Calculated properties

Formula	Symmetry	System	Theory	Remark	Result
rhombohedral Sc3GaO6	R-3, No. 148	-	r²SCAN	-	mean atoms-in-molecules (AIM) basin volume for Sc 8.6 Å^3; mean atoms-in-molecules (AIM) basin volume for Ga 6.9 Å^3; mean atoms-in-molecules (AIM) basin volume for O 13.5 Å^3
monoclinic FeNbS5	P21/m, No. 11	at 600 K	r2SCAN+rVV10	-	phonon frequency below which 50% of the heat is carried 54 cm⁻¹; phonon frequency below which 90% of the heat is carried 169 cm⁻¹
InP	-	magnesium atom occupying an indium lattice site (MgIn)	HSE	shallow levels aren't counted	stable charge state for all Fermi levels in the gap -1 e
Cu(001) on TaN(001) (rock salt structure)	-	-	r2SCAN+rVV10	-	θc 77 °; interface distance d_int 2.27 Å
orthorhombic TaNb11	Immm, No. 71	-	r²SCAN	-	lattice parameter along the a axis 4.661 Å; b lattice parameter 9.385 Å; c 9.870 Å; volumetric mass density 9.253 g/cm³; ⟨dNN⟩ 2.848 Å
triclinic RbPt(SO4)2	P-1, No. 2	at 300 K	r²SCAN	-	cutoff frequency for 50% of the phonon heat transport in 100 nm grains 51 cm⁻¹; cutoff frequency for 90% of the phonon heat transport in 100 nm grains 398 cm⁻¹
tetragonal La3Ta2N5Se2	I4/mmm, No. 139	-	HSE06 with spin–orbit coupling	-	intrinsic thermopower at 600 K with a scattering rate proportional to the density of states -518 μV/K; intrinsic thermopower at 900 K with a scattering rate proportional to the density of states -395 μV/K
tetragonal Nb3Si2	P4/mbm, No. 127	-	phonons alone in r2SCAN, at 300 K	-	electron λ_mfp (300 K, r2SCAN, any SOC correction applied) 3.2 nm; intrinsic (phonon-limited) resistivity ρ at 300 K 45.01 micro-ohm cm
C24H26N6O4	P-1	-	HSE	-	computed electronic band gap 4.02 eV
tetragonal AgBTe2	I-42d, No. 122	-	OFR2	-	formation energy 0.13 eV per atom
orthorhombic Sb2O2Se	Immm, No. 71	-	GGA-PBEsol	-	near-Fermi-level density of states (DOS, window half-width ≈ 0.2 eV) 0.076 states/eV per atom
Hf2N	P42/mnm	-	r²SCAN	-	unscreened free-carrier plasma energy ħω_p 4.28 eV; smallest eigenvalue of the unscreened plasma frequency tensor 3.34 eV; lowest-energy plasmon 18.15 eV; percentage of solar radiation absorbed by an opaque slab 49 %; luminous transmittance T_lum for a 10 nm thin film 36 %; bandwidth of hyperbolic dispersion 0.00 eV
hexagonal ScPtIn	P-62m, No. 189	-	r²SCAN	-	formation energy -1.03 eV per atom
orthorhombic CaMn2O2(PO4)2	Fddd, No. 70	-	HSE	-	computed electronic band gap 1.43 eV
tetragonal Y5Ru4Ag	P4/mmm, No. 123	-	r²SCAN	-	unscreened free-carrier plasma energy ħω_p 4.99 eV; smallest eigenvalue of the unscreened plasma frequency tensor 4.80 eV; lowest-energy plasmon 11.61 eV; plasmonic FOM (−Re ε/Im ε) at 633 nm 0.09; percentage of solar radiation absorbed by an opaque slab 41 %; luminous transmittance T_lum for a 10 nm thin film 34 %
triclinic C13H18N6O	P-1, No. 2	-	r2SCAN+rVV10 shifted to the HSE06 gap	-	refractive index (589 nm, 32° from c) 1.63; principal refractive index at 589 nm (39° from a) 1.87; refractive index for 589 nm light polarised at an angle of 14° to the b-axis 1.96